First-principles data

Within r2SCAN, tetragonal Ba₂FO₃Y (space group P4/nmm, no. 129) is found to have a unit-cell volume (Z = 2) of 260.5 Å³.
trigonal AgAu₂MgZn₂ (space group P3̄m1, no. 164) was studied in r2SCAN, where its unit-cell volume (6 atoms) equals 98.46 Å³.
monoclinic ZnB₂O₄ (zinc metaborate) (space group C2/c, no. 15) was studied in PBEsol, where its unit-cell volume (28 atoms) equals 224.7 Å³.
Within r2SCAN+rVV10, ilmenite-type cadmium metastannate is found to have a unit-cell volume (hexagonal axes) of 386.1 Å³, a number of formula units Z of 6 and a volume per atom of 12.87 Å³.
B2 TiRu (space group Pm-3m) was studied in OFR2, where its unit-cell volume (Z = 1) equals 28.48 Å³.
monoclinic Cu₂S₃Si was studied in r2SCAN+rVV10, where its unit-cell volume equals 413.3 Å³ and its number of atoms in the cell equals 24.
rocksalt uranium monoxide was studied in optB86b-vdW, where its unit-cell volume equals 113.0 Å³ and its number of atoms in the cell equals 8.
cubic calcium indium sulfide was studied in PBEsol, where its unit-cell volume (56 atoms) equals 1365 Å³ and its volume per atom equals 24.37 Å³.
Pb2LaNbO6 (space group P4/mmm) was studied in MACE-MPA-0 (machine-learned potential), where its unit-cell volume equals 163.7 Å³, its number of formula units Z equals 1 and its volume per atom equals 16.37 Å³.
monoclinic Li₂ZnSiO₄ (lithium zinc silicate) (space group C2/m, no. 12) was studied in r2SCAN, where its unit-cell volume (16 atoms) equals 133.3 Å³.
hexagonal GaNi₂ (space group P6₃/mmc, no. 194) was studied in revPBE, where its unit-cell volume equals 73.00 Å³, its number of formula units Z equals 2 and its volume per atom equals 12.17 Å³.
CsAuSe2 (space group P4/mbm) was studied in MACE-MPA-0 (machine-learned potential), where its unit-cell volume equals 281.1 Å³ and its number of atoms in the cell equals 8.
Within MACE-MPA-0 (machine-learned potential), cubic GeLiLuPt (space group F4̄3m, no. 216) is found to have a unit-cell volume of 268.0 Å³ and a number of atoms in the cell of 16.
triclinic C₄H₁₂Br₆O₄Ta₂ (space group P1̄, no. 2) was studied in rVV10, where its unit-cell volume equals 410.2 Å³ and its number of formula units Z equals 1.
KAlTi2O6 (space group Amm2) was studied in MACE-MPA-0 (machine-learned potential), where its unit-cell volume equals 335.5 Å³ and its number of formula units Z equals 2.
Within PET-OMAD-S (machine-learned potential), Ge3P4 (space group P63/m) is found to have a unit-cell volume of 318.5 Å³ and a number of formula units Z of 2.
Within PET-OMat-S (machine-learned potential), monoclinic ClNRb₄ (space group C2/m, no. 12) (remark: doubtful: it relaxed to a cell whose proportions differ from the given one's by over 8%) is found to have a unit-cell volume of 639.3 Å³ and a number of atoms in the cell of 12.
Within PET-MAD-S 1.6+D3(BJ) (machine-learned potential), tetragonal Ga₃In₂P₅ (space group I4̄m2, no. 119) is found to have a unit-cell volume (20 atoms) of 440.0 Å³ and a volume per atom of 22.00 Å³.
InGaAlSb3 (space group Imm2) was studied in PBEsol, where its unit-cell volume (Z = 2) equals 368.3 Å³ and its volume per atom equals 30.69 Å³.
Within HSE06, CdO (space group Pm-3n) is found to have a unit-cell volume of 243.5 Å³ and a number of formula units Z of 6.
Within PBEsol, orthorhombic Cu₅Pt₃ (space group Cmmm, no. 65) is found to have a unit-cell volume (16 atoms) of 205.3 Å³.
Within PET-MAD-S 1.6 (machine-learned potential), triclinic Al₄As₈In₆PSb (space group P1, no. 1) is found to have a unit-cell volume of 528.3 Å³, a number of formula units Z of 1 and a volume per atom of 26.42 Å³.
Within r2SCAN, monoclinic GeLu₇Nb₇O₃₂W (space group P2, no. 3) is found to have a unit-cell volume (48 atoms) of 574.1 Å³.
monoclinic NbO₈Sc₂Ta (space group P2, no. 3) was studied in r2SCAN, where its unit-cell volume equals 139.7 Å³ and its number of formula units Z equals 1.
orthorhombic AlAs₄Ga₄P (space group Imm2, no. 44) was studied in GFN1-xTB (tight binding), where its unit-cell volume equals 464.9 Å³, its number of formula units Z equals 2 and its volume per atom equals 23.25 Å³.
Within PBE, cubic CaEuHfO₆Ti (space group F4̄3m, no. 216) is found to have a unit-cell volume (Z = 4) of 516.2 Å³.
Within r2SCAN, monoclinic AgTa₂Te₄ (space group C2/m, no. 12) is found to have a unit-cell volume of 359.2 Å³, a number of atoms in the cell of 14 and a volume per atom of 25.66 Å³.
cubic CoInNiSc (space group F4̄3m, no. 216) was studied in r2SCAN, where its unit-cell volume equals 243.6 Å³ and its number of formula units Z equals 4.
rhombohedral Ge₇Si (space group R3, no. 146) was studied in LDA, where its unit-cell volume (hexagonal axes, 24 atoms) equals 480.2 Å³.
Within PBEsol, NiAs-type scandium monotelluride is found to have a unit-cell volume (4 atoms) of 98.20 Å³.
Within PBEsol, monoclinic NZnZr₂ (space group C2/m, no. 12) is found to have a unit-cell volume of 125.7 Å³ and a number of formula units Z of 2.
Within LDA+U, cubic Np₄O₃S (space group Pm3̄m, no. 221) (remark: doubtful) is found to have a unit-cell volume (Z = 1) of 133.8 Å³ and a volume per atom of 16.72 Å³.